First-principles data

Compound	Symmetry	Functional	Result
ordered Ba1.5Sr0.5Mg	P4mm	r2SCAN	energy above hull 22 meV/atom; cohesive energy 1.93 eV/atom; states at Fermi level 0.78 per eV per atom; unenhanced Sommerfeld coefficient 5.52 mJ/(mol K²); density 3.10 g/cm³
Hf2Pd3Ag	P4mm	r2SCAN	energy above hull 0.0 meV/atom; cohesive energy 5.32 eV/atom; states at Fermi level 0.31 per eV per atom; unenhanced Sommerfeld coefficient 4.32 mJ/(mol K²); density 12.62 g/cm³; formation energy with spin-orbit coupling -0.672 eV/atom
Zr6GaSn2	P-62m	r2SCAN	energy above hull 0.0 meV/atom; cohesive energy 5.40 eV/atom; states at Fermi level 0.69 per eV per atom; unenhanced Sommerfeld coefficient 14.67 mJ/(mol K²); density 7.08 g/cm³; formation energy with spin-orbit coupling -0.569 eV/atom
Mo2RuAl	Immm	r2SCAN	energy above hull 65 meV/atom; cohesive energy 5.60 eV/atom; states at Fermi level 0.44 per eV per atom; unenhanced Sommerfeld coefficient 4.16 mJ/(mol K²); density 9.14 g/cm³
Ti3PdZn4	P4/mmm	r2SCAN	energy above hull 71 meV/atom; cohesive energy 3.31 eV/atom; states at Fermi level 0.39 per eV per atom; unenhanced Sommerfeld coefficient 7.44 mJ/(mol K²); density 7.06 g/cm³
TiTaO4	Cmmm	r2SCAN	energy above hull 30 meV/atom; cohesive energy 7.12 eV/atom; states at Fermi level 0.36 per eV per atom; unenhanced Sommerfeld coefficient 5.16 mJ/(mol K²); density 7.22 g/cm³; formation energy with spin-orbit coupling -3.117 eV/atom
Sc2Cu6Zn	P-3m1	r2SCAN	energy above hull 69 meV/atom; cohesive energy 3.83 eV/atom; states at Fermi level 0.49 per eV per atom; unenhanced Sommerfeld coefficient 10.26 mJ/(mol K²); density 6.92 g/cm³
Nb2CuGa	P4/mmm	r2SCAN	energy above hull 106 meV/atom; cohesive energy 5.08 eV/atom; states at Fermi level 0.46 per eV per atom; unenhanced Sommerfeld coefficient 4.32 mJ/(mol K²); density 8.51 g/cm³
Co2SbTe	P-6m2	r2SCAN	energy above hull 114 meV/atom; cohesive energy 3.59 eV/atom; states at Fermi level 0.52 per eV per atom; unenhanced Sommerfeld coefficient 4.92 mJ/(mol K²); density 8.34 g/cm³; formation energy with spin-orbit coupling -0.015 eV/atom
Y3ZnTe2	Immm	r²SCAN+rVV10	energy above hull 52 meV/atom; cohesive energy 4.44 eV/atom; states at Fermi level 0.49 per eV per atom; unenhanced Sommerfeld coefficient 6.90 mJ/(mol K²); density 5.86 g/cm³; formation energy with spin-orbit coupling -1.148 eV/atom
Mg2Pt3Si	R-3m	r2SCAN	energy above hull 0.0 meV/atom; cohesive energy 5.06 eV/atom; states at Fermi level 0.24 per eV per atom; unenhanced Sommerfeld coefficient 3.42 mJ/(mol K²); density 11.44 g/cm³; formation energy with spin-orbit coupling -0.847 eV/atom
Cs2PbGa3F12	R-3m	r2SCAN	energy above hull 100 meV/atom; cohesive energy 4.08 eV/atom; states at Fermi level 0.20 per eV per atom; unenhanced Sommerfeld coefficient 8.6 mJ/(mol K²); density 5.09 g/cm³; formation energy with spin-orbit coupling -2.780 eV/atom